Simulation summary

PBEsol+U predicts that CsCuF2 (R-3m) has a unit cell volume (hexagonal axes) of 199.3 Å³, a number of formula units Z of 3 and a volume per atom of 16.61 Å³.
r²SCAN+SOC predicts that TiPt3Cu2 (Cmmm) has a unit cell volume (Z = 2) of 167.3 Å³ and a volume per atom of 13.94 Å³.
r2SCAN gives La2PtPd (Pmc21) a conventional cell volume of 202.8 Å³ and a number of formula units Z of 2.
r2SCAN predicts that La4Au5Ge2 (P2/m) has a unit cell volume (Z = 1) of 275.1 Å³ and a volume per atom of 25.01 Å³.
PBEsol gives MgAgAuGeS4 (I-4) a cell volume of 346.3 Å³, a number of formula units Z of 2 and a volume per atom of 21.64 Å³.
r2SCAN gives Ba8Ta16PoO24(PO3)(PO4)15 (R3) a volume of the unit cell (hexagonal axes, Z = 3) of 5484 Å³.
LDA gives CdHgSnGeAs4 (I-4) a conventional cell volume of 414.3 Å³ and a number of formula units Z of 2.
WC gives Sn2Ge4SiC (Fmm2) a cell volume (Z = 4) of 698.5 Å³ and a volume per atom of 21.83 Å³.
PBEsol predicts that K2NiCoH6 (P-3m1) has a volume of the unit cell (Z = 1) of 122.2 Å³ and a volume per atom of 12.22 Å³.
PBEsol predicts that ScS (Immm) has a unit-cell volume (Z = 2) of 68.30 Å³ and a volume per atom of 17.08 Å³.
r²SCAN+rVV10 predicts that Rb2ReCl6 (Fm-3m) has a unit cell volume of 964.8 Å³, a number of atoms in the cell of 36 and a volume per atom of 26.80 Å³.
PBEsol predicts that ordered Ge0.625Si0.375 (Cm) has a unit cell volume of 346.0 Å³ and a number of atoms in the cell of 16.